First-principles data

Formula, Symmetry, Functional, Reflectance at 450 nm [%], Reflectance at 550 nm [%], Reflectance at 633 nm [%], Reflectance at 650 nm [%]
NbPS, "Immm, no. 71", r2SCAN, 45, 44, 42, 41
Ba2AuIn2, C2/m, r2SCAN, 45, 42, 45, 47
actinium magnesium mercury hydride (AcMgHgH), "P4/nmm, no. 129", r2SCAN, 59, 50, 47, 45
nickel zinc silicide (Ni5Zn2Si), "I4/mmm, no. 139", r2SCAN, 48, 59, 63, 64
RhGa2, Cmcm, r2SCAN, 50, 47, 45, 46
barium silver tin arsenide (BaAg2SnAs), "I4mm, no. 107", r²SCAN+rVV10, 43, 42, 41, 41
BaRhPdAs2, I-4m2, r2SCAN, 30, 32, 39, 42
La4MgGa3 intermetallic, "P4/mmm, no. 123", r2SCAN, 62, 59, 58, 58
D024 HfPd3, P63/mmc, r2SCAN, 63, 57, 54, 54
YFe4Zn intermetallic, "F-43m, no. 216", r2SCAN, 53, 57, 57, 58
bismuth indium tin selenide (BiIn4SnSe8), "R3m, no. 160", r²SCAN+rVV10, 35, 30, 25, 25
Mg2RhAu6 intermetallic, "C2/m, no. 12", r2SCAN, 58, 64, 64, 64
BaIr2Zn intermetallic, "R3m, no. 160", r2SCAN, 44, 45, 44, 46
Co2Al3 intermetallic, "I4/mmm, no. 139", r2SCAN, 47, 46, 45, 44
barium yttrium sulfide (BaYS2), "R-3m, no. 166", r²SCAN+rVV10, 6, 3, 44, 54
Mg6ZnAl2, P-62m, r2SCAN, 85, 83, 83, 83
MnCo3 intermetallic, "P-6m2, no. 187", r2SCAN, 59, 63, 63, 64
samarium nickel germanide (SmNiGe), "Pnma, no. 62", r2SCAN, 42, 42, 43, 44
zirconium tin antimonide (ZrSnSb), "Fddd, no. 70", r2SCAN, 53, 53, 55, 55
Bi4AuTe7, P-3m1, r²SCAN+rVV10, 71, 67, 65, 65
scandium hafnium germanide (ScHfGe2), "Amm2, no. 38", r2SCAN, 43, 48, 49, 49
Ba3Ag4Au4 intermetallic, "Immm, no. 71", r2SCAN, 42, 52, 56, 58
Ba2Mg2Zn3 intermetallic, "C2/m, no. 12", r2SCAN, 62, 64, 63, 63
Ti4CAs2P, "P-3m1, no. 164", r2SCAN, 45, 49, 53, 54
iridium indium boride (Ir6In5B2), "P-62m, no. 189", r2SCAN, 42, 48, 47, 47
RhCuIn2 intermetallic, "P4/mmm, no. 123", r2SCAN, 44, 42, 43, 43
LaCu4Ag8, I4/mmm, r2SCAN, 54, 66, 75, 77
Ba3In2Sn4 intermetallic, "C2/m, no. 12", r2SCAN, 56, 52, 50, 50